Formula, Space group, Theory, Remark, Net moment per formula unit [μB]
Ga4GeSb2Te, "I-4, No. 82", DFT-r2SCAN, -, 0.00
Rb2NaScBr6, "Fm-3m, No. 225", r2SCAN+rVV10, -, 0.00
Sr2ZrVO6, P4/mmm, DFT-PBEsol, another spin order may be lower, 0.90
MnFeCoPd, P4mm, WC, another spin order may be lower, 6.83
Gd3Ni3Al2Ga, "Amm2, No. 38", DFT-r2SCAN, another spin order may be lower, 22.19
Ti7C6N, C2/m, DFT-r2SCAN, -, 0.00
TaVCrCo, "I4/mmm, No. 139", DFT-PBEsol, another spin order may be lower, 0.79
BaMnSn, "P4/nmm, No. 129", optPBE-vdW, -, 0.00
FePd2Au, P4/mmm, DFT-HSE06, "doubtful: the run may have ended in a false, metastable or unconverged electronic or spin state", 3.83
Zr3Be5Zn, "Amm2, No. 38", DFT-r2SCAN, -, 0.00
β-C2S, -, DFT-r2SCAN, -, 0.00
CsZrI3, "P63/mmc, No. 194", r2SCAN+rVV10, -, 0.00
RbLiS, P4/nmm, r2SCAN+rVV10, -, 0.00
Fe2B2O5 (iron pyroborate), "P-1, No. 2", PBE+U, in its own antiferromagnetic order, 0.00
CsYUSe5, "Cmcm, No. 63", r2SCAN+rVV10, -, 0.00
Pb2MgZn7Sn2O8, "P1, No. 1", r2SCAN+rVV10, -, 0.00
enargite (Cu3AsS4), -, DFT-PBEsol, -, 0.00
BaMg2Sb2, "P-3m1, No. 164", DFT-r2SCAN, -, 0.00
Ruddlesden-Popper K3Mn2F7, -, DFT-HSE06, -, 0.00
AgAsO3, "Fd-3m, No. 227", DFT-r2SCAN, -, 0.00
Cu2HgGeSeS3, "Cm, No. 8", r2SCAN+rVV10, -, 0.00
V2CrMn5B2, "P4/mbm, No. 127", DFT-r2SCAN, -, 5.52
In2ZrF6, "Pnnm, No. 58", DFT-PBE, -, 0.00
Ni3S8, "R-3, No. 148", DFT-r2SCAN, -, 1.07